Simulation summary

Crystal  Space group  System  Theory  Remark  Result
ThMo2Si2C  P4/mmm  -  DFT-r2SCAN  -  mean atomic volume 16.0 Å3/atom
CaZn3SeTe3  R3m  -0.8% biaxial strain in the (0001) plane  DFT-PBEsol  without LO-TO splitting  highest optical phonon frequency at Γ 235 cm⁻¹
NaBa3Gd3Si6O20  Ama2  -  r2SCAN shifted to the HSE06 gap  -  na(589 nm) 1.69; RI at 589 nm (along b) 1.70; refractive index nc at 589 nm 1.70
AgCuTlInS4  I-4  -  DFT (LDA)  -  E_form -0.43 eV atom⁻¹
Pb2VO(PO4)2  P2_1/c  -  DFT-HSE06  -  calculated band gap Eg 3.90 eV
NiGe  C2/m  -  DFT-r2SCAN  -  avg. Bader vol. (Ni) 11.5 Å3; avg. Bader vol. (Ge) 15.1 Å3
Sc2MnFe2  Pmmn  -  DFT-r2SCAN  -  net magnetization 0.00 Bohr magnetons per atom
Si in place of Ge at the interface of Y3Ge5(0001) on Ge(111)  -  1.2×10¹⁴ per cm²  DFT-HSE06  an idealized interface; the same calculation in r2SCAN failed its lab check  substitutional impurity energy in the bulk of the germanium, referenced to the principal interfacial site 0.01 eV; energy at the substitutional site in the third Ge atomic layer relative to the main interface site 0.00 eV; substitutional impurity energy in the second atomic plane of germanium, referenced to the principal interface site 0.02 eV; energy for Ge-site substitution in the Y3Ge5 interior with respect to the main interfacial site 0.01 eV
tetragonal ZnGeAs2 (100) grown on tetragonal AlInP2 (001) [zincblende (100)], coincidence cell 3  -  -  r2SCAN+rVV10 with dielectric-dependent hybrid r2SCAN band edges  not checked against measurements  valence band discontinuity ΔEv (positive if higher in ZnGeAs2) 0.85 eV; conduction band discontinuity ΔEc (positive if higher in ZnGeAs2) -0.55 eV
Sc2CoPt  P4/mmm  -  DFT-r2SCAN  -  interband ε2 averaged over 800–2500 nm 15
LaAlPAs  P-4m2  -  DFT-PBEsol  -  softest optical mode frequency at q = 0 (negative if unstable) -43.33 cm⁻¹
Hf3Zr/HfSiO4  -  -  DFT-r2SCAN  a learned potential made the glass; this method failed a lab check: effective work function on HfO₂  effective metal work function 4.100 eV
Hg2ZnTe3  Cc  point defect La_Hg, site 4a at 0 0.08 0, in the growth that favours it most  r2SCAN+rVV10 with HSE06 band edges  -  midgap formation energy 1.37 eV
Fe3Al2Si4  Cmcm  -  MS2  in its own antiferromagnetic order  net magnetization 0.00 Bohr magnetons per atom
AgZn2InTe4  I-42m  at 300 K  r2SCAN+rVV10  -  lattice heat conductivity 3.6 W/(m·K); phonon thermal conductivity of the isotopically pure crystal 3.6 W/(m·K); polycrystalline lattice thermal conductivity (100 nm grain size) 1.9 W/(m·K); lattice contribution to the thermal diffusivity 2.7 mm²/s; isochoric heat capacity per unit volume 1.31 MJ/(m³ K); heat-capacity-weighted anharmonic linewidth-to-frequency ratio in percent 1.8
TmAcWO6  P312  point defect Tm_W  r2SCAN with HSE06 band edges  -  unpaired electron count excluding 4f shells at charge 0 1; unpaired electron count excluding 4f shells at charge -1 0.00; unpaired electron count excluding 4f shells at charge -2 1; unpaired electron count excluding 4f shells at charge -3 0.00
Ta2MnRu  P4/mmm  -  DFT-r2SCAN  -  bulk modulus B 265 GPa
YbAg3Cl6  P-1  -  r2SCAN+rVV10  -  E_form -1.36 eV atom⁻¹
Mn3O4F2  C2/m  -  r2SCAN+U  -  second-order elastic constant C44 87.3 GPa; second-order elastic constant C55 84.1 GPa; second-order elastic constant C66 26.0 GPa; second-order elastic constant C15 6.4 GPa; second-order elastic constant C25 3.3 GPa; second-order elastic constant C35 0.9 GPa
BaBiBO4 (barium bismuth oxyborate)  C2/m  -  r2SCAN+D3(BJ)-ATM  doubtful  directionally averaged hole effective mass (harmonic mean) 2.871 m_0
TiCo4Ge3  I4/mmm  +1.2% biaxial strain in the (001) plane  PET-OMat-S (machine-learned potential)  -  mean atomic volume 12.5 Å3/atom
V2InN  P6_3/mmc  -  MACE-MPA-0 (machine-learned potential)  -  softest optical mode frequency at q = 0 (negative if unstable) 40.66 cm⁻¹
Ti6FeRu5  Immm  -  DFT-r2SCAN  -  real part of the dielectric constant at a wavelength of 633 nm 24; ε″(633 nm) 35
double perovskite Sr2CaMoO6  -  point defect N_O, site 4e at 0.36 0.23 0.05, in the growth that favours it most  r2SCAN with HSE06 band edges  further charges may be stable  defect formation energy of the +3 charge state for EF at the valence band edge -2.82 eV; defect formation energy of the +2 charge state for EF at the valence band edge -1.80 eV; defect formation energy of the +1 charge state for EF at the valence band edge 0.26 eV; defect formation energy of the 0 charge state for EF at the valence band edge 2.48 eV; defect formation energy of the -1 charge state for EF at the valence band edge 4.24 eV